Calculated properties

When V6MnGe in Pm-3 is calculated with r2SCAN, the energy above hull is 28 meV/atom, the cohesive energy is 4.62 eV/atom, the states at Fermi level is 0.76 per eV per atom, the unenhanced Sommerfeld coefficient is 14.40 mJ/(mol K²) and the density is 6.87 g/cm³.

When Mn3RuN in Pmmm is calculated with r2SCAN, the energy above hull is 61 meV/atom, the cohesive energy is 4.45 eV/atom, the states at Fermi level is 0.54 per eV per atom, the unenhanced Sommerfeld coefficient is 6.40 mJ/(mol K²) and the density is 7.85 g/cm³.